Task: estimate the r2SCAN meta-GGA result for Ta2Ir2InSb in I-42d (remark: without LO-TO splitting).
Answer: top optical phonon 214 cm⁻¹

Q: What does GGA-PBEsol give for cubic CsNbCl6 in F-43m (remark: without LO-TO splitting)?
A: The top optical phonon is 357 cm⁻¹.

Task: estimate the r2SCAN meta-GGA result for tetragonal YZrTi2P2 in I4mm (lattice parameters set to ScZrTi2P2 values) (remark: without LO-TO splitting).
Answer: top optical phonon 374 cm⁻¹

Q: What does r2SCAN+D3(BJ) give for triclinic C4H5N3O5 in P-1 (remark: without LO-TO splitting)?
A: The top optical phonon is 3619 cm⁻¹.